1. AgMg3K2Sb3 in P-62m: r2SCAN cell volume V (Z = 4) 1016 Å³, volume per atom 28.22 Å³
2. Mo2Sc3Ge3 in P6_3/mcm: r2SCAN unit cell volume 280.6 Å³, number of atoms in the cell 16, volume per atom 17.54 Å³
3. Tl2LaAcS4 in P2/m: HSE06 unit cell volume (8 atoms) 244.0 Å³, volume per atom 30.49 Å³
4. copper indium telluride in I-42d: HISS unit cell volume (Z = 4) 482.8 Å³
5. SnScCuS3 in Pnma: r2SCAN unit-cell volume (Z = 4) 502.3 Å³
6. PtNiSi2 in Pmc2_1: r2SCAN cell volume V 107.6 Å³, number of atoms in the cell 8
7. Cu6PdNi in P4/mmm: r2SCAN cell volume (8 atoms) 94.08 Å³
8. NiIn2Co5 in R3m: r2SCAN volume of the unit cell (hexagonal axes, 24 atoms) 327.1 Å³
9. UBC in Cmcm: r2SCAN unit cell volume 145.8 Å³, number of atoms in the cell 12, volume per atom 12.15 Å³
10. TlRbSb2Te4 in R-3m: HSE06 unit-cell volume (hexagonal axes) 855.6 Å³, number of atoms in the cell 24, volume per atom 35.65 Å³
11. AlB2N3 in Cmc2_1: PET-OMat-S (machine-learned potential) cell volume 175.8 Å³, number of formula units Z 4, volume per atom 7.324 Å³
12. Ca3MgNp2N6 in C2/m: r2SCAN unit-cell volume 341.3 Å³, number of atoms in the cell 24, volume per atom 14.22 Å³
13. Sn2CuAs3 in Cc: r2SCAN unit cell volume (Z = 4) 613.5 Å³
14. In3Rh2La3 in C2/m: r2SCAN volume of the unit cell 417.9 Å³, number of atoms in the cell 16
15. Mg4LiB3N6 in Im-3m: PBEsol cell volume 289.7 Å³, number of formula units Z 2, volume per atom 10.35 Å³
16. Co6Ti2Ta in C222: PBEsol volume of the conventional unit cell 216.4 Å³, number of formula units Z 2